Crystal & Symmetry & Functional & Cl-site bond length averaged over the 14 nearest neighbours [angstrom] \\
\hline
BiSbAlS$_4$Cl & #8 & r2SCAN+D3(BJ) & 3.508 \\